crystal  symmetry  functional  remark  bulk/shear modulus ratio  vl [km/s]  transverse elastic wave velocity vt [km/s]  average speed of sound [km/s]  Debye temperature [K]  κph,min [W/(m K)]  lab value
Ca4In5Mg  No. 123  r2SCAN meta-GGA  metallic, and in good metals electrons carry most of the heat  2.08  3.72  2.01  2.25  223  0.48  -
CoMg14O16Zn  No. 47  r²SCAN+U  -  1.34  9.21  5.63  6.21  878  2.6  -
BaCeS3  No. 62  r²SCAN+rVV10  -  2.55  4.55  2.31  2.58  253  0.55  -
TlDyTe2  R-3m  r²SCAN+rVV10  -  1.63  2.95  1.71  1.90  175  0.34  -
Tl2SeO4  Pnma  r2SCAN meta-GGA  -  3.34  2.22  1.03  1.16  129  0.33  -
Cr5Mn  Cmmm  r2SCAN meta-GGA  metallic, and in good metals electrons carry most of the heat  0.75  5.51  3.82  4.15  522  1.3  -
CaMg5Cu2  Immm  r2SCAN meta-GGA  metallic, and in good metals electrons carry most of the heat  2.14  5.06  2.72  3.03  324  0.75  -
sillenite-type Bi12O20P  -  r2SCAN meta-GGA  metallic, and in good metals electrons carry most of the heat  1.94  3.29  1.82  2.02  238  0.60  -
Ba2Fe2Ge2N  No. 12  r2SCAN meta-GGA  metallic, and in good metals electrons carry most of the heat  1.60  3.93  2.29  2.54  269  0.60  -
Ni2Se2Y7  No. 44  r2SCAN meta-GGA  metallic, and in good metals electrons carry most of the heat  1.94  4.45  2.46  2.74  280  0.61  -
Cu6PdZn2  No. 12  r2SCAN meta-GGA  metallic, and in good metals electrons carry most of the heat  3.18  4.85  2.28  2.57  331  0.98  -
LaMnSe3  No. 62  r2SCAN meta-GGA  metallic, and in good metals electrons carry most of the heat  2.40  4.21  2.18  2.44  255  0.59  -
Sc2Zn2In  P4/mbm  r2SCAN meta-GGA  metallic, and in good metals electrons carry most of the heat  2.02  4.77  2.61  2.91  323  0.77  -
B2Ni3O8Pt  No. 12  r²SCAN+U  -  2.39  6.61  3.42  3.83  536  1.7  -
CaGeLa2N  No. 123  r2SCAN meta-GGA  metallic, and in good metals electrons carry most of the heat  1.57  4.94  2.90  3.21  330  0.71  -
Y6SiSe5  C2/m  r2SCAN meta-GGA  metallic, and in good metals electrons carry most of the heat  1.68  5.05  2.91  3.23  332  0.72  -
HgP2  No. 194  r²SCAN+rVV10  -  1.78  3.01  1.70  1.90  200  0.45  -
Fe8GeZr3  No. 160  r2SCAN meta-GGA  metallic, and in good metals electrons carry most of the heat  2.09  5.62  3.03  3.39  415  1.1  -
Mo4V5Zn  No. 123  r2SCAN meta-GGA  metallic, and in good metals electrons carry most of the heat  3.03  5.89  2.82  3.17  390  1.1  -
La4As3Se  I4/mmm  r²SCAN+rVV10  metallic, and in good metals electrons carry most of the heat  1.67  4.65  2.69  2.98  289  0.59  -
La2Ga3Al3  P-6m2  r2SCAN meta-GGA  metallic, and in good metals electrons carry most of the heat  1.51  4.88  2.89  3.20  341  0.76  -
claudetite I (As2O3)  -  r²SCAN+rVV10  -  1.44  3.17  1.90  2.10  252  0.63  As2O3 (phase not stated): Debye temperature 140 K (measured at about half the Debye temperature)
In6YZr5  No. 71  r2SCAN meta-GGA  metallic, and in good metals electrons carry most of the heat  1.85  4.54  2.55  2.83  298  0.67  -
Ba3Rh7Zn2  No. 166  r2SCAN meta-GGA  metallic, and in good metals electrons carry most of the heat  3.08  4.17  1.99  2.23  249  0.64  -
Er2O7Ti2 pyrochlore  -  r2SCAN meta-GGA  -  1.85  7.13  4.00  4.45  588  1.7  -
CuFeSn4Sr2  No. 38  r2SCAN meta-GGA  metallic, and in good metals electrons carry most of the heat  1.84  3.84  2.16  2.40  242  0.52  -
P2SbSr5  No. 140  r²SCAN+rVV10  -  1.34  4.31  2.64  2.91  273  0.53  -
HfNiPd  No. 107  r2SCAN meta-GGA  metallic, and in good metals electrons carry most of the heat  4.66  4.21  1.72  1.95  233  0.69  -
Bi2Sb2Se3Te3  No. 160  r²SCAN+rVV10  -  1.61  2.92  1.71  1.89  179  0.36  -
NiIr3B3  R-3  r2SCAN meta-GGA  metallic, and in good metals electrons carry most of the heat  3.35  4.99  2.30  2.60  348  1.1  -
Au2IrLa3Mg3  No. 189  r2SCAN meta-GGA  metallic, and in good metals electrons carry most of the heat  3.31  3.39  1.57  1.77  181  0.43  -
AsO4V  No. 14  r2SCAN meta-GGA  -  2.46  5.66  2.91  3.25  428  1.2  -